With DFT-r2SCAN, we obtain for orthorhombic TaTiIr₁₀ in Pmma, orthorhombic (superlattice period 2 + 2) a density of electronic states g(E) within roughly 0.4 eV on either side of the Fermi level of 0.705 states/eV per atom.

Calculations on tetragonal ZrCd₂ in I4₁/amd, tetragonal (biaxial ε∥ = -1.5%, (001) plane) with DFT-r2SCAN yield a density of electronic states g(E) within roughly 0.4 eV on either side of the Fermi level of 0.847 states/eV per atom, a total energy per atom referenced to zero strain of 3.136 meV/atom and a mean in-plane stress σ∥ (positive = tensile) of -1.415 GPa.